trigonal tellurium (space group P3121, trigonal) by PBE+D3(BJ) → cell volume V 95.26 Å³, number of atoms in the cell 3, volume per atom 31.75 Å³
monoclinic indium digermanate by PBEsol → unit cell volume (Z = 2) 286.2 Å³
bromine chloride (BrCl) (space group Cmcm, orthorhombic) by r2SCAN+D3(BJ) → unit-cell volume (8 atoms) 229.3 Å³
PdCuSi2Ge2 (space group R3m, rhombohedral) by PET-OMat-S (machine-learned potential) → volume of the unit cell (hexagonal axes) 302.1 Å³, number of formula units Z 3
potassium monoxide (K2O) (space group Pnma, orthorhombic) by PBEsol → cell volume 236.0 Å³, number of formula units Z 4, volume per atom 19.67 Å³
Sc4SbTe4 (space group I4/m, tetragonal) by r2SCAN → unit cell volume (Z = 2) 504.0 Å³, volume per atom 28.00 Å³
Pt2Al3 (space group P-3m1, trigonal) by optB86b-vdW → unit-cell volume 80.45 Å³, number of atoms in the cell 5
Ga2AlGe3As3O18 (space group P312, trigonal) by r2SCAN → volume of the unit cell 251.4 Å³, number of atoms in the cell 27
LaPtH (space group P-6m2, hexagonal) by r2SCAN+rVV10 → volume of the conventional unit cell (Z = 1) 56.28 Å³
Ti3Ni2Ga (space group P4/mmm, tetragonal) by HSE06 → cell volume V 84.96 Å³, number of atoms in the cell 6
HfGeSi4N8 (space group Pm, monoclinic) by MACE-MPA-0 (machine-learned potential) → unit cell volume 165.9 Å³, number of formula units Z 1, volume per atom 11.85 Å³
CuFeO2 (space group P41212) by HSE06 → unit cell volume (Z = 4) 219.7 Å³